Calculated properties

According to r²SCAN, RhRuV (P3m1, trigonal) has a density of states at the Fermi level of 0.58 per eV per atom.
At the GGA-PBEsol level, Y3Pt2Ag3 (P-62m) shows a calculated electronic band gap of 0.00 eV.
According to r2SCAN with HSE06 band edges, Sb_Ge in GeO₆Se₂ (P2₁/c, monoclinic) (in the growth environment that most promotes this defect) has a formation energy (charge +1, Fermi level at VBM) of -2.72 eV, a formation energy (charge 0, Fermi level at VBM) of 1.45 eV and a formation energy (charge -1, Fermi level at VBM) of 5.08 eV.
At the r²SCAN level, AsLaS₃ (Pna2₁, orthorhombic) (remark: signs depend on the cell's orientation) shows a piezo constant e15 of -0.30 C/m2, a piezo constant e24 of -0.42 C/m2, a piezo constant e31 of 0.19 C/m2, a piezo constant e32 of -0.20 C/m2 and a piezo constant e33 of -0.22 C/m2.
According to r²SCAN, ScMgGa (P63/mmc) has a first-neighbor distance r(Mg–Ga) of 2.64 Å and a first-neighbor distance r(Sc–Ga) of 3.10 Å.
At the GGA-PBEsol level, GaGeInTe₃ (I4mm, tetragonal) shows a calculated electronic band gap of 0.00 eV.
At the HSE06+D3 level, SrI₂ (strontium diiodide) (R3̄m, rhombohedral) shows a calculated electronic band gap of 4.81 eV.
At the r²SCAN level, Ni₃Pt₄Rh (I4/mmm, tetragonal) shows a Ni 3d electron count per atom (filled states) of 8.7, a nickel 3d band centre (filled states only, Fermi level at zero) of -2.10 eV, a Rh 4d electron count per atom (filled states) of 8.3, a rhodium 4d band centre (filled states only, Fermi level at zero) of -2.66 eV, a Pt 5d electron count per atom (filled states) of 9.0 and a platinum 5d band centre (filled states only, Fermi level at zero) of -3.75 eV.
At the HSE level, ordered AlAs₀.₇₅Sb₀.₂₅ (R3m, rhombohedral) (-1% uniaxial strain parallel to [0001]) shows a mean ε_trans of 0.206 %.
At the r2SCAN+rVV10 level, HoK₃S₆Tm₂ (C2/m, monoclinic) (remark: 4f levels left out) shows a convex hull distance ΔE_hull of 0.0 meV per atom and a theoretical density of 4.54 g/cm³.
At the r²SCAN level, Ba3YAl2O8 (P2/c) shows a Ba 5p electron count per atom (filled states) of 5.9, a VBM-referenced center of mass of the occupied Ba 5p partial DOS of -10.49 eV, an Y 4d electron count per atom (filled states) of 1.3, a VBM-referenced center of mass of the occupied Y 4d partial DOS of -2.12 eV, an Al 3p electron count per atom (filled states) of 0.7 and a VBM-referenced center of mass of the occupied Al 3p partial DOS of -2.40 eV.
According to r²SCAN, BaH₆LaNa (P3, trigonal) has a convex hull distance ΔE_hull of 25 meV per atom, an atomization energy per atom of 2.89 eV/atom and a theoretical density of 3.71 g/cm³.